At the r2SCAN meta-GGA level, FeMnPd6 (P4/mmm) shows a states at the Fermi level per eV per atom of its element (Mn 3d) of 0.13, a states at the Fermi level per eV per atom of its element (Fe 3d) of 0.31 and a states at the Fermi level per eV per atom of its element (Pd 4d) of 0.66.
At the r2SCAN meta-GGA level, ordered MnNiGe0.25Si0.75 (Pm) shows a mean Bader charge (Mn) of 0.69 e, a mean Bader charge (Ni) of -0.52 e, a mean Bader charge (Ge) of -0.42 e and a mean Bader charge (Si) of -0.09 e.
At the r2SCAN+rVV10 level, neutral V_Zr in hexagonal barium zirconium selenide (P6_3/mmc) (Zr-rich conditions) (remark: Another defect let the crystal relax to a form that is 21 meV per atom lower, so the crystal is unstable at 0 K, and these numbers are for the undistorted form) shows a unrelaxed formation energy of 7.61 eV and a change of net moment of 0.0 μB.
At the r2SCAN meta-GGA level, Ag2CuF4 (Cmmm) shows a volume of 13.3 Å³/atom.